At the DFT-r2SCAN level, cubic SrTaO3 shows a L* value of 62, a CIE a* of 14, a b* of 39 and a C*ab of 42.
According to DFT-r2SCAN, Ag4Au3Sn in Immm has a L* value of 91, a CIE a* of -2, a b* of 15 and a C*ab of 15.
According to DFT-r2SCAN, Ti4InC2Se in P-6m2 has a L* value of 75, a CIE a* of 1, a b* of 8 and a C*ab of 8.
At the DFT-r2SCAN level, BaCa2Au4 in Immm shows a L* value of 77, a CIE a* of -5, a b* of 7 and a C*ab of 9.
According to r²SCAN+rVV10, Y4AsTeSe2 in P2/m has a L* value of 51, a CIE a* of 20, a b* of 0.00 and a C*ab of 20.
At the DFT-r2SCAN level, Hf7Co2Sn2 in Imm2 shows a L* value of 76, a CIE a* of 1, a b* of 3 and a C*ab of 3.
At the DFT-r2SCAN level, Mg5Ag4In in P4/mmm shows a L* value of 93, a CIE a* of 0.00, a b* of 1 and a C*ab of 1.
At the DFT-r2SCAN level, LaGeSi in Imma shows a L* value of 78, a CIE a* of 2, a b* of 7 and a C*ab of 7.
At the DFT-r2SCAN level, Hf3AuCN in P-3m1 shows a L* value of 78, a CIE a* of -1, a b* of 10 and a C*ab of 10.
According to DFT-r2SCAN, Sr2Au9Bi in R-3m has a L* value of 81, a CIE a* of 4, a b* of 3 and a C*ab of 5.
At the DFT-r2SCAN level, SrCu3Ga in Imma shows a L* value of 84, a CIE a* of 3, a b* of 7 and a C*ab of 7.
At the DFT-r2SCAN level, Sc4Se3S2 in C2/m shows a L* value of 44, a CIE a* of 0.00, a b* of -20 and a C*ab of 20.
According to DFT-r2SCAN, LaAuGa2Al in Imm2 has a L* value of 81, a CIE a* of 1, a b* of 3 and a C*ab of 3.
At the DFT-r2SCAN level, AgAu7Al2 in I4/mmm shows a L* value of 93, a CIE a* of -2, a b* of 12 and a C*ab of 12.
According to r²SCAN+rVV10, SrCaAs2 in P-62m has a L* value of 67, a CIE a* of -1, a b* of 4 and a C*ab of 4.
According to DFT-r2SCAN, V2PdGa in P4/mmm has a L* value of 77, a CIE a* of -2, a b* of -1 and a C*ab of 2.